Simulation summary

## Zr8Bi [I4/mmm]
GGA-PBEsol results
volume of the unit cell (18 atoms): 402.6 Å³

## VTaGe [P4/nmm]
TM results
volume of the unit cell (6 atoms): 90.45 Å³

## Ru$_{3}$B [P$\bar{6}$m2]
r²SCAN results
volume of the unit cell: 47.40 Å³
number of formula units Z: 1

## BaInTe2 [P21/c]
r2SCAN+rVV10 results
volume of the unit cell (Z = 4): 645.0 Å³

## copper(II) oxysulfate [Fddd]
r2SCANh results
volume of the unit cell: 704.6 Å³
number of atoms in the cell: 64

## ZnGeSbP [I2$_{1}$2$_{1}$2$_{1}$]
GGA-PBEsol results
volume of the unit cell (16 atoms): 377.7 Å³
volume per atom: 23.61 Å³

## rock-salt SrO [Fm-3m]
LAK results
volume of the unit cell: 141.1 Å³
number of atoms in the cell: 8
volume per atom: 17.64 Å³

## Rb2Bi4Se7 [P21/m]
r2SCAN+rVV10 results
volume of the unit cell (Z = 2): 827.1 Å³

## Ta$_{3}$Hf$_{2}$N$_{4}$ [P$\bar{3}$m1]
TPSS results
volume of the unit cell (9 atoms): 108.2 Å³

## AgCs$_{4}$I$_{3}$ [Cmmm]
AM05 results
volume of the unit cell: 945.9 Å³
number of atoms in the cell: 16
volume per atom: 59.12 Å³

## W$_{3}$Nb [Ama2]
r2SCAN+rVV10 results
volume of the unit cell: 265.0 Å³
number of formula units Z: 4
volume per atom: 16.56 Å³

## trigermanium tetranitride [I$\bar{4}$3d]
GGA-PBE results
volume of the unit cell: 328.6 Å³
number of formula units Z: 4

## ZnCr2S4 [Imma]
r²SCAN results
volume of the unit cell (56 atoms): 1004 Å³
volume per atom: 17.92 Å³

## CdPbSeTe [P3m1]
r2SCAN+rVV10 results
volume of the unit cell: 148.8 Å³
number of atoms in the cell: 4

## Lu3Ni2PdIn3 [P-62m]
r²SCAN results
volume of the unit cell: 176.8 Å³
number of formula units Z: 1

## Cu$_{2}$MgSiO$_{4}$ [P$\bar{3}$m1]
rigid-ion Morse (force field) results
volume of the unit cell: 87.86 Å³
number of formula units Z: 1